formula & space group & theory & cell volume (32 atoms) [Å³] \\
\hline
Tl₂AgCrS₄ & C2/c, no. 15 & r2SCAN+rVV10 & 785.0 \\